Calculated properties

Formula; Space group; Functional; Result
In3SbTe6; P2_1/m; r2SCAN+rVV10; "effective electron mass at 10° to the a direction 0.18 m_e; electron mass parallel to the b-axis 0.22 m_e; electron mass 10° off the ab-plane normal 0.42 m_e"
manganese(III) arsenate (MnAsO4); Cmmm; r2SCAN+U; "electron effective mass along c 6.4 m_e; effective electron mass in the a direction 26 m_e; electron mass parallel to the b-axis 34 m_e"